DFT results

Q: What does r²SCAN give for YbPd<sub>2</sub>Si<sub>2</sub> (space group No. 139)?
A: The net magnetic moment is 0.06 μB/atom.

Q: What does PBEsol give for VNi<sub>3</sub> (space group No. 166) (at the lattice parameters of NbNi<sub>3</sub>)?
A: The mean distance to the nearest neighbour is 2.537 Å and the mean distance from the V site to its 12 nearest neighbours is 2.566 Å.

Task: estimate the r²SCAN result for DyPtSi (space group No. 62).
Answer: interband ε2 (0.5 eV) 39, interband ε2 (0.75 eV) 25, interband ε2 (1 eV) 18, interband ε2 (1.25 eV) 17, interband ε2 (1.5 eV) 20 and interband ε2 (2 eV) 14

Q: What does r²SCAN give for Ti<sub>2</sub>NbC<sub>3</sub> (space group No. 62)?
A: The field gradient Vzz (Nb) is 0.81 ×10²¹ V/m², the field gradient's asymmetry (Nb) is 0.05, the quadrupole coupling size (Nb) is 6.27 MHz and the highest NQR line (Nb) is 1.04 MHz.

Task: estimate the HSE06 result for p-type transport in CsNdO<sub>2</sub> (space group No. 194).
Answer: Seebeck coefficient at 600 K (doping 1e+18 per cm³) 860 μV/K, Seebeck coefficient at 600 K (doping 1e+19 per cm³) 662 μV/K, Seebeck coefficient at 600 K (doping 1e+20 per cm³) 464 μV/K and Seebeck coefficient at 600 K (doping 1e+21 per cm³) 273 μV/K

Q: What does r2SCAN with HSE06 band edges give for Ni<sub>Zn</sub> in Zn<sub>3</sub>BeSe<sub>4</sub> (space group No. 215) (under the most favorable growth conditions for the defect)?
A: The formation energy with Fermi level in mid gap is 0.44 eV.

Q: What does PET-OMAD-S (machine-learned potential) give for BaRuZnP (space group No. 129) (remark: without LO-TO splitting)?
A: The highest zone-center phonon frequency is 380 cm-1.

Q: What does r2SCAN+U give for Sr<sub>2</sub>LaFe<sub>2</sub>O<sub>7</sub> (space group No. 139) (remark: metallic, and in good metals electrons carry most of the heat)?
A: The bulk over shear modulus is 1.85, the longitudinal sound speed is 6.66 km/s, the transverse sound speed is 3.73 km/s, the mean sound speed is 4.16 km/s, the Debye temperature is 530 K and the minimum lattice thermal conductivity is 1.4 W/(m K).

Task: estimate the PET-OMat-S (machine-learned potential) result for Cd4HgS4Te (space group Imm2) (+2% biaxial strain in the (001) plane).
Answer: volume 28.5 Å³/atom

Q: What does PBEsol give for L12 Pt<sub>3</sub>Ag (space group No. 221) (biaxially strained by +0.8% in the (001) plane)?
A: The lowest optical phonon at the zone centre (negative if imaginary) is 119.3 cm⁻¹.

Q: What does r²SCAN give for a (0001)-oriented Mn<sub>3</sub>Pd surface (space group No. 166)?
A: The surface energy is 1.54 J/m2.

Task: estimate the r²SCAN result for ThPS (space group No. 129).
Answer: elastic constant (C11) 169 GPa, elastic constant (C12) 61.2 GPa, elastic constant (C13) 74.2 GPa, elastic constant (C33) 177 GPa, elastic constant (C44) 53.9 GPa and elastic constant (C66) 46.6 GPa

Task: estimate the r²SCAN result for the (001) face of silver copper tantalum telluride (Ag2CuTaTe4) (space group P-42m).
Answer: surface energy 0.35 J/m2

Q: What does r2SCAN with HSE06 band edges give for V<sub>O</sub> in La<sub>3</sub>ONS<sub>2</sub> (space group No. 12) (under the most favorable growth conditions for the defect) (remark: further charges may be stable)?
A: The formation energy with Fermi level in mid gap is -1.02 eV.

Task: estimate the PBEsol result for Sr<sub>4</sub>TeSe<sub>3</sub> (space group No. 166).
Answer: hole mass (harmonic mean over directions) 0.475 m_e, shear modulus (Hill average) 27.12 GPa, Young's modulus (Hill average) 67.14 GPa, elastic constant C11 76.48 GPa and elastic constant C12 21.73 GPa

Task: estimate the rVV10 result for a nanosheet of HfZrSe<sub>2</sub>Te<sub>2</sub> (space group No. 6) (number of layers: 4).
Answer: cleavage energy 0.42 J/m2